DFT results

With rVV10, we obtain for RbPSe6 in Pca21 a unit cell volume of 938.2 Å³, a number of formula units Z of 4 and a volume per atom of 29.32 Å³.
Calculations on AlLaBa2S5 in Cmc21 with r2SCAN+rVV10 yield a unit cell volume of 980.3 Å³, a number of atoms in the cell of 36 and a volume per atom of 27.23 Å³.